Computed values

PaCuGeO in No. 129
functional: r2SCAN meta-GGA
Ge quadrupolar coupling constant CQ (absolute value): 14.4 MHz
highest ν_NQR(Ge): 2.39 MHz
zz component of the O electric-field-gradient tensor in its principal axis system: 0.22 ×10²¹ V/m²
oxygen electric field gradient (EFG) asymmetry parameter: 0.00
O quadrupolar coupling constant CQ (absolute value): 0.138 MHz
highest ν_NQR(O): 0.041 MHz

KAuHfTe3 in No. 11
functional: r2SCAN+rVV10
Hf quadrupolar coupling constant CQ (absolute value): 905 MHz
highest ν_NQR(Hf): 194 MHz

Ba2RhPtGa6 in No. 166
functional: r2SCAN meta-GGA
Ga quadrupolar coupling constant CQ (absolute value): 40.1 MHz
highest ν_NQR(Ga): 21.1 MHz

MnGaSe3 in Pnma
functional: r2SCAN meta-GGA
Ga quadrupolar coupling constant CQ (absolute value): 3.76 MHz
highest ν_NQR(Ga): 1.95 MHz

KCoMnCl5 in No. 15
functional: r2SCAN+U+rVV10
Co quadrupolar coupling constant CQ (absolute value): 19.6 MHz
highest ν_NQR(Co): 3.87 MHz
zz component of the Mn electric-field-gradient tensor in its principal axis system: -4.29 ×10²¹ V/m²
manganese electric field gradient (EFG) asymmetry parameter: 0.42
Mn quadrupolar coupling constant CQ (absolute value): 34.2 MHz
highest ν_NQR(Mn): 9.95 MHz

ZrTi2NbN4 in No. 10
functional: r2SCAN meta-GGA
Nb quadrupolar coupling constant CQ (absolute value): 8.33 MHz
highest ν_NQR(Nb): 1.32 MHz

TaSb2 in I4/mcm
functional: r2SCAN meta-GGA
Sb quadrupolar coupling constant CQ (absolute value): 148 MHz
highest ν_NQR(Sb): 39.9 MHz

Rb2TaSeCl5 in No. 107
functional: r2SCAN+rVV10
Ta quadrupolar coupling constant CQ (absolute value): 1169 MHz
highest ν_NQR(Ta): 250 MHz
zz component of the Se electric-field-gradient tensor in its principal axis system: -11.7 ×10²¹ V/m²
selenium electric field gradient (EFG) asymmetry parameter: 0.00

K3Na2TiF9 in No. 164
functional: r2SCAN meta-GGA
Ti quadrupolar coupling constant CQ (absolute value): 0.284 MHz
highest ν_NQR(Ti): 0.061 MHz

CoPt5Bi in No. 123
functional: r2SCAN meta-GGA
Bi quadrupolar coupling constant CQ (absolute value): 150 MHz
highest ν_NQR(Bi): 24.9 MHz

Ca2CuIn8 in No. 123
functional: r2SCAN meta-GGA
Cu quadrupolar coupling constant CQ (absolute value): 1.46 MHz
highest ν_NQR(Cu): 0.732 MHz

Cu8ZnAl2 in No. 2
functional: r2SCAN meta-GGA
Al quadrupolar coupling constant CQ (absolute value): 0.760 MHz
highest ν_NQR(Al): 0.208 MHz